DFT results

According to r2SCAN, La3Ga2Al3O12 in I4_1/acd, tetragonal (temperature: 300) has a lattice thermal conductivity along [001] at room temperature obtained by solving the BTE with r2SCAN force constants of 7.77 W/mK. According to r2SCAN+rVV10, Cd3SeS2 in Cmc2_1, orthorhombic (temperature: 300) has a lattice thermal conductivity along [001] at room temperature obtained by solving the BTE with r2SCAN force constants of 6.19 W/mK. According to r2SCAN+rVV10, MgCdSe2 in I-42d, tetragonal (temperature: 300) has a lattice thermal conductivity along [001] at room temperature obtained by solving the BTE with r2SCAN force constants of 5.12 W/mK. At the r2SCAN level, KZn2ScO4 in R-3m, rhombohedral (temperature: 300) shows a lattice thermal conductivity along [001] at room temperature obtained by solving the BTE with r2SCAN force constants of 7.03 W/mK. At the r2SCAN level, ZnSiS3 in P4_2/mnm, tetragonal (temperature: 300) shows a lattice thermal conductivity along [001] at room temperature obtained by solving the BTE with r2SCAN force constants of 7.56 W/mK. According to r2SCAN+rVV10, InGa7Se11 in P1, triclinic (temperature: 300) has a lattice thermal conductivity along [001] at room temperature obtained by solving the BTE with r2SCAN force constants of 1.25 W/mK.